According to MACE-MPA-0 (machine-learned potential), CuCdZn2O4 [Pm] has a cell volume V of 113.5 Å³ and a number of atoms in the cell of 8.

At the TM level, ScNbCo₄ [No. 216] shows a cell volume V (24 atoms) of 302.5 Å³.

According to GGA-PBEsol, Li6AsP [P-6m2] has a cell volume V of 120.4 Å³ and a number of atoms in the cell of 8.

At the r²SCAN level, Ba₂CuS₃ [No. 71] shows a cell volume V (12 atoms) of 323.4 Å³ and a volume per atom of 26.95 Å³.

At the r²SCAN level, Hf5ZrRu6 [Cmmm] shows a cell volume V (24 atoms) of 406.3 Å³.

At the BEEF-vdW level, YMn₂Pb₂ [No. 139] (remark: not the ground state) shows a cell volume V (Z = 2) of 245.8 Å³.

At the r²SCAN level, Sc₂GaN₃ [No. 71] shows a cell volume V (Z = 2) of 130.2 Å³.

According to r²SCAN, La₆P₂SeS₃ [No. 5] has a cell volume V of 643.5 Å³ and a number of formula units Z of 2.